Ca1 Fe1 Ir1 in Imma was studied in DFT (r2SCAN), where its average volume per atom equals 17.4 Å^3/atom.